Formula	Space group	Functional	Result
Sn3As4	C2/m, #12	r²SCAN+rVV10	unscreened free-electron (Drude) plasma energy 4.53 eV; minimum principal-axis bare plasma energy ħω_p,min 2.07 eV; lowest bulk plasmon energy 15.72 eV; percentage of solar radiation absorbed by an opaque slab 44 %; visible light transmission (VLT) through a 10 nm film 22 %; bandwidth of hyperbolic dispersion 0.16 eV
Pd5Pt5Cu2	C2/m	r2SCAN	unscreened free-electron (Drude) plasma energy 4.68 eV; minimum principal-axis bare plasma energy ħω_p,min 4.08 eV; plasmonic quality factor −ε1/ε2 at 633 nm 0.89; percentage of solar radiation absorbed by an opaque slab 24 %; visible light transmission (VLT) through a 10 nm film 20 %; bandwidth of hyperbolic dispersion 0.00 eV
GaCu2La	R-3m, #166	r2SCAN	unscreened free-electron (Drude) plasma energy 4.84 eV; minimum principal-axis bare plasma energy ħω_p,min 3.58 eV; lowest bulk plasmon energy 12.45 eV; plasmonic quality factor −ε1/ε2 at 633 nm 0.56; percentage of solar radiation absorbed by an opaque slab 38 %; visible light transmission (VLT) through a 10 nm film 37 %
δ-Ni3Sb	-	r2SCAN	unscreened free-electron (Drude) plasma energy 5.06 eV; minimum principal-axis bare plasma energy ħω_p,min 4.26 eV; lowest bulk plasmon energy 19.02 eV; plasmonic quality factor −ε1/ε2 at 633 nm 0.35; percentage of solar radiation absorbed by an opaque slab 42 %; visible light transmission (VLT) through a 10 nm film 37 %
bcc Ra	-	r2SCAN	unscreened free-electron (Drude) plasma energy 2.81 eV; lowest bulk plasmon energy 6.19 eV; plasmonic quality factor −ε1/ε2 at 633 nm 0.40; percentage of solar radiation absorbed by an opaque slab 41 %; visible light transmission (VLT) through a 10 nm film 39 %; average interband ε₂ between 800 and 2500 nm 23
CuVGe2	P4/nmm, #129	r2SCAN	unscreened free-electron (Drude) plasma energy 1.52 eV; minimum principal-axis bare plasma energy ħω_p,min 1.45 eV; lowest bulk plasmon energy 19.15 eV; percentage of solar radiation absorbed by an opaque slab 45 %; visible light transmission (VLT) through a 10 nm film 16 %; bandwidth of hyperbolic dispersion 0.00 eV
Zn3Ru2	P4_132, #213	r2SCAN	unscreened free-electron (Drude) plasma energy 2.46 eV; lowest bulk plasmon energy 14.73 eV; percentage of solar radiation absorbed by an opaque slab 42 %; visible light transmission (VLT) through a 10 nm film 16 %; average interband ε₂ between 800 and 2500 nm 36
AuRu2Nb3	P4/mmm, #123	r2SCAN	unscreened free-electron (Drude) plasma energy 4.99 eV; minimum principal-axis bare plasma energy ħω_p,min 3.05 eV; lowest bulk plasmon energy 12.34 eV; percentage of solar radiation absorbed by an opaque slab 37 %; visible light transmission (VLT) through a 10 nm film 15 %; bandwidth of hyperbolic dispersion 0.00 eV
Tl2Pd3Sr	P6/mmm, #191	r2SCAN	unscreened free-electron (Drude) plasma energy 5.01 eV; minimum principal-axis bare plasma energy ħω_p,min 2.83 eV; lowest bulk plasmon energy 10.86 eV; plasmonic quality factor −ε1/ε2 at 633 nm 0.42; percentage of solar radiation absorbed by an opaque slab 38 %; visible light transmission (VLT) through a 10 nm film 33 %
ScPtAl4	Cmcm	r2SCAN	unscreened free-electron (Drude) plasma energy 4.10 eV; minimum principal-axis bare plasma energy ħω_p,min 2.53 eV; lowest bulk plasmon energy 16.14 eV; plasmonic quality factor −ε1/ε2 at 633 nm 0.04; percentage of solar radiation absorbed by an opaque slab 38 %; visible light transmission (VLT) through a 10 nm film 16 %
IrNi8S8	Fm-3m, #225	r2SCAN	unscreened free-electron (Drude) plasma energy 2.54 eV; lowest bulk plasmon energy 4.23 eV; transparency window width above the plasmon energy 0.00 eV; percentage of solar radiation absorbed by an opaque slab 47 %; visible light transmission (VLT) through a 10 nm film 26 %; average interband ε₂ between 800 and 2500 nm 23
In2Se	Cmcm, #63	r²SCAN+rVV10	unscreened free-electron (Drude) plasma energy 3.86 eV; minimum principal-axis bare plasma energy ħω_p,min 2.98 eV; lowest bulk plasmon energy 13.06 eV; percentage of solar radiation absorbed by an opaque slab 45 %; visible light transmission (VLT) through a 10 nm film 20 %; bandwidth of hyperbolic dispersion 0.00 eV
BiPd5Se	P4/mmm, #123	r2SCAN	unscreened free-electron (Drude) plasma energy 4.23 eV; minimum principal-axis bare plasma energy ħω_p,min 3.99 eV; lowest bulk plasmon energy 18.37 eV; plasmonic quality factor −ε1/ε2 at 633 nm 0.12; percentage of solar radiation absorbed by an opaque slab 42 %; visible light transmission (VLT) through a 10 nm film 23 %
Sn4InCa	Cmmm, #65	r2SCAN	unscreened free-electron (Drude) plasma energy 6.49 eV; minimum principal-axis bare plasma energy ħω_p,min 4.58 eV; lowest bulk plasmon energy 12.55 eV; plasmonic quality factor −ε1/ε2 at 633 nm 0.96; percentage of solar radiation absorbed by an opaque slab 21 %; visible light transmission (VLT) through a 10 nm film 14 %
Ru2Mo3N	P4_132, #213	r2SCAN	unscreened free-electron (Drude) plasma energy 2.26 eV; lowest bulk plasmon energy 11.89 eV; plasmonic quality factor −ε1/ε2 at 633 nm 0.10; percentage of solar radiation absorbed by an opaque slab 31 %; visible light transmission (VLT) through a 10 nm film 10 %; average interband ε₂ between 800 and 2500 nm 83
MoNbTa	Fmm2, #42	r2SCAN	unscreened free-electron (Drude) plasma energy 7.64 eV; minimum principal-axis bare plasma energy ħω_p,min 7.08 eV; lowest bulk plasmon energy 23.01 eV; plasmonic quality factor −ε1/ε2 at 633 nm 0.15; percentage of solar radiation absorbed by an opaque slab 32 %; visible light transmission (VLT) through a 10 nm film 18 %
Sr4CuAg3	Pmm2	r2SCAN	unscreened free-electron (Drude) plasma energy 4.25 eV; minimum principal-axis bare plasma energy ħω_p,min 3.40 eV; lowest bulk plasmon energy 4.71 eV; transparency window width above the plasmon energy 0.00 eV; plasmonic quality factor −ε1/ε2 at 633 nm 0.84; percentage of solar radiation absorbed by an opaque slab 35 %
VRu3Si	Cmcm	r2SCAN	unscreened free-electron (Drude) plasma energy 2.94 eV; minimum principal-axis bare plasma energy ħω_p,min 1.54 eV; lowest bulk plasmon energy 22.13 eV; percentage of solar radiation absorbed by an opaque slab 40 %; visible light transmission (VLT) through a 10 nm film 10 %; bandwidth of hyperbolic dispersion 0.00 eV
Au4GaSn	Cmc21	r2SCAN	unscreened free-electron (Drude) plasma energy 5.76 eV; minimum principal-axis bare plasma energy ħω_p,min 5.47 eV; lowest bulk plasmon energy 10.77 eV; plasmonic quality factor −ε1/ε2 at 633 nm 1.3; percentage of solar radiation absorbed by an opaque slab 21 %; visible light transmission (VLT) through a 10 nm film 22 %
TaTiB3	Cmcm, #63	r2SCAN	unscreened free-electron (Drude) plasma energy 4.06 eV; minimum principal-axis bare plasma energy ħω_p,min 3.79 eV; lowest bulk plasmon energy 23.77 eV; percentage of solar radiation absorbed by an opaque slab 43 %; visible light transmission (VLT) through a 10 nm film 23 %; bandwidth of hyperbolic dispersion 0.00 eV
IrBa4Br4	C2/m, #12	r²SCAN+rVV10	unscreened free-electron (Drude) plasma energy 1.54 eV; minimum principal-axis bare plasma energy ħω_p,min 0.43 eV; lowest bulk plasmon energy 1.09 eV; interband absorption onset energy 1.58 eV; transparency window width above the plasmon energy 0.49 eV; percentage of solar radiation absorbed by an opaque slab 78 %
ZnPt3Sr2Ge4	P-4m2, #115	r2SCAN	unscreened free-electron (Drude) plasma energy 4.93 eV; minimum principal-axis bare plasma energy ħω_p,min 3.69 eV; lowest bulk plasmon energy 13.76 eV; plasmonic quality factor −ε1/ε2 at 633 nm 0.44; percentage of solar radiation absorbed by an opaque slab 38 %; visible light transmission (VLT) through a 10 nm film 36 %
Al16Ni3Sc4	P4/mmm, #123	r2SCAN	unscreened free-electron (Drude) plasma energy 3.14 eV; minimum principal-axis bare plasma energy ħω_p,min 2.07 eV; lowest bulk plasmon energy 15.88 eV; percentage of solar radiation absorbed by an opaque slab 42 %; visible light transmission (VLT) through a 10 nm film 16 %; bandwidth of hyperbolic dispersion 0.00 eV
Sr2Rh2CuGe3	Amm2	r2SCAN	unscreened free-electron (Drude) plasma energy 3.17 eV; minimum principal-axis bare plasma energy ħω_p,min 2.86 eV; lowest bulk plasmon energy 13.78 eV; plasmonic quality factor −ε1/ε2 at 633 nm 0.04; percentage of solar radiation absorbed by an opaque slab 49 %; visible light transmission (VLT) through a 10 nm film 34 %
MgRuB	Fddd	r2SCAN	unscreened free-electron (Drude) plasma energy 3.06 eV; minimum principal-axis bare plasma energy ħω_p,min 2.92 eV; lowest bulk plasmon energy 17.11 eV; percentage of solar radiation absorbed by an opaque slab 48 %; visible light transmission (VLT) through a 10 nm film 24 %; bandwidth of hyperbolic dispersion 0.00 eV
Rh2BaGeAs	I4mm, #107	r2SCAN	unscreened free-electron (Drude) plasma energy 3.44 eV; minimum principal-axis bare plasma energy ħω_p,min 2.69 eV; percentage of solar radiation absorbed by an opaque slab 52 %; visible light transmission (VLT) through a 10 nm film 33 %; average interband ε₂ between 800 and 2500 nm 19
Zn4PtMg5	P4/mmm, #123	r2SCAN	unscreened free-electron (Drude) plasma energy 7.10 eV; minimum principal-axis bare plasma energy ħω_p,min 5.40 eV; lowest bulk plasmon energy 12.55 eV; plasmonic quality factor −ε1/ε2 at 633 nm 2.2; percentage of solar radiation absorbed by an opaque slab 15 %; visible light transmission (VLT) through a 10 nm film 22 %
ZnPd5	Cmmm, #65	r2SCAN	unscreened free-electron (Drude) plasma energy 5.21 eV; minimum principal-axis bare plasma energy ħω_p,min 4.57 eV; plasmonic quality factor −ε1/ε2 at 633 nm 0.74; percentage of solar radiation absorbed by an opaque slab 29 %; visible light transmission (VLT) through a 10 nm film 24 %; bandwidth of hyperbolic dispersion 0.00 eV
NiPdGa	Cm	r2SCAN	unscreened free-electron (Drude) plasma energy 4.95 eV; minimum principal-axis bare plasma energy ħω_p,min 3.36 eV; lowest bulk plasmon energy 15.53 eV; plasmonic quality factor −ε1/ε2 at 633 nm 0.36; percentage of solar radiation absorbed by an opaque slab 38 %; visible light transmission (VLT) through a 10 nm film 26 %
W2BeB	Amm2	r2SCAN	unscreened free-electron (Drude) plasma energy 6.06 eV; minimum principal-axis bare plasma energy ħω_p,min 5.34 eV; plasmonic quality factor −ε1/ε2 at 633 nm 0.05; percentage of solar radiation absorbed by an opaque slab 40 %; visible light transmission (VLT) through a 10 nm film 28 %; bandwidth of hyperbolic dispersion 0.00 eV
RuTa4	I4/m, #87	r2SCAN	unscreened free-electron (Drude) plasma energy 5.24 eV; minimum principal-axis bare plasma energy ħω_p,min 4.85 eV; lowest bulk plasmon energy 9.85 eV; plasmonic quality factor −ε1/ε2 at 633 nm 0.12; percentage of solar radiation absorbed by an opaque slab 36 %; visible light transmission (VLT) through a 10 nm film 19 %
Al2Rh2Co2MnTi	P-4m2, #115	r2SCAN	unscreened free-electron (Drude) plasma energy 2.28 eV; minimum principal-axis bare plasma energy ħω_p,min 1.60 eV; lowest bulk plasmon energy 17.55 eV; percentage of solar radiation absorbed by an opaque slab 48 %; visible light transmission (VLT) through a 10 nm film 17 %; bandwidth of hyperbolic dispersion 0.00 eV